Simulation summary

Zn(NO3)2 (Pa-3)
functional: r2SCAN
gap slope with pressure: -11.7 meV/GPa
computed gap slope with log volume: 0.58 eV
computed least direct gap slope with log volume: 0.47 eV
hydrostatic bulk modulus: 49.8 GPa

Mg2OSe (Pmmn), nitrogen incorporated on the selenium sublattice (NSe), defect formation energy minimized over growth conditions
functional: r2SCAN with HSE06 band edges
remark: further charges may be stable
formation energy with Fermi level at valence band top (charge 0): 2.59 eV
formation energy with Fermi level at valence band top (charge -1): 3.43 eV

Ba3GeO5 (I4/mcm), oxygen vacancy (VO), Wyckoff position 4c at (0, 0, 0), growth conditions giving the defect its lowest formation energy
functional: r2SCAN with HSE06 band edges
remark: further charges may be stable; The perfect crystal gains by a distortion that a defect or a carrier set off in another calculation, so it is probably unstable at 0 K, and these numbers are for the undistorted form
formation energy with Fermi level at valence band top (charge +2): -4.26 eV
formation energy with Fermi level at valence band top (charge +1): -1.52 eV
formation energy with Fermi level at valence band top (charge 0): 2.43 eV

Zr6RuTe2 (P-62m)
functional: PBEsol + SOC
superconducting gap: 0.28 meV
gap spread: 40 %
London penetration depth: 72 nm
coherence length: 170 nm
Sommerfeld coefficient with phonon enhancement: 25 mJ/(K² mol of formula units)
states of both spins at Fermi level: 0.76 per eV per atom

BaSbAsO6 (P312)
functional: PBEsol
lowest optical phonon at the zone centre (negative if imaginary): 94.00 cm⁻¹
mean electronic relative permittivity: 3.583
long-wavelength refractive index (mean over directions): 1.893
birefringence (extraordinary less ordinary index): -0.151

cubic Y2O3 (Ia-3), P on O's site, in the growth that favours it most
functional: r2SCAN with HSE06 band edges
remark: further charges may be stable
formation energy with Fermi level in mid gap: 2.84 eV

TiCuSiAs (P4/nmm)
functional: r2SCAN
formation energy: -0.51 eV/atom

Ni2FeB (Pnma)
functional: r2SCAN
field gradient Vzz (Fe): -4.29 ×10²¹ V/m²
field gradient's asymmetry (Fe): 0.45
field gradient Vzz (Ni): 1.59 ×10²¹ V/m²
field gradient's asymmetry (Ni): 0.46
quadrupole coupling size (Ni): 6.23 MHz
highest NQR line (Ni): 3.22 MHz

Ba2NbO3N (Immm)
functional: r2SCAN
elastic constant (C44): 40.0 GPa
elastic constant (C55): 40.4 GPa
elastic constant (C66): 84.6 GPa

Pm-3m ScPd3 (110)/I41md NbP (001) interface
functional: r2SCAN+rVV10
shortest distance across: 2.43 Å

GaNiF6 (R-3)
functional: r2SCAN+U and PBEsol+U
electronic permittivity: 3.22
ionic permittivity: 4.63
refractive index: 1.79
birefringence: 0.059
reflectance below the gap: 0.081
electronic polarisability: 9.24 Å³ per formula unit

C6H8N2O6 (P-1)
functional: r2SCAN+rVV10
electrons per atom (filled shells, C 2p): 2.2
band centre from the valence band top (filled shells, C 2p): -5.03 eV
electrons per atom (filled shells, H 1s): 0.5
band centre from the valence band top (filled shells, H 1s): -6.37 eV
electrons per atom (filled shells, O 2p): 4.8
band centre from the valence band top (filled shells, O 2p): -3.24 eV

AgFeSe2O8 (C2/m), calculated at 300 K
functional: r2SCAN+U
lattice thermal conductivity: 1.2 W/(m K)
isotopically pure lattice thermal conductivity: 1.2 W/(m K)
lattice thermal conductivity in 100 nm grains: 1.1 W/(m K)
isochoric heat capacity: 2.26 MJ/(m³ K)

Zn5TiZr6 (Cmmm)
functional: r2SCAN
nearest neighbours (Zr–Zn): 2.84 Å
nearest neighbours (Zr–Ti): 2.93 Å

ordered Ga1.5Al0.5Se0.5Te2.5 (Cm), (0 1 0) surface plane, slab thickness = 8.3 Å
functional: HSE06
surface ionization energy: 5.87 eV

InxGa1−xAs (x = 0.5)/In0.6875Al0.25Ga0.0625P grown on In0.25Al0.75As(001)
functional: HSE06 + SOC
electron barrier from the first layer into the second: 0.580 eV
hole barrier from the first layer into the second: 0.670 eV
computed first layer's gap: 0.727 eV
computed second layer's gap: 1.98 eV